iridium silicide IrSi₂ in No. 58 by hybrid DFT (HSE06) → volume of the conventional unit cell 92.06 Å³, number of formula units Z 2
sodium tungsten oxide Na₄WO₅ in No. 12 by DFT (PBE) → volume of the conventional unit cell (Z = 4) 498.0 Å³
Zn2Cd2S3Se in Cm by Stillinger-Weber (force field) → volume of the conventional unit cell 366.6 Å³, number of atoms in the cell 16
NH₄CaCl₃ in No. 26 by DFT (r2SCAN) → volume of the conventional unit cell 297.0 Å³, number of formula units Z 2, volume per atom 16.50 Å³
NiCuIn2 in C2/m by PET-OMat-S (machine-learned potential) → volume of the conventional unit cell 436.6 Å³, number of formula units Z 6
scandium zirconium nitride Sc₃ZrN₄ in No. 221 by DFT (r2SCAN) → volume of the conventional unit cell 92.08 Å³, number of formula units Z 1, volume per atom 11.51 Å³
NaEuB12 in Fm-3m by DFT (r2SCAN) → volume of the conventional unit cell (56 atoms) 570.6 Å³, volume per atom 10.19 Å³
Ca₃Mg₆Sb₂PAs₃ in No. 157 by r2SCANh → volume of the conventional unit cell (15 atoms) 369.3 Å³, volume per atom 24.62 Å³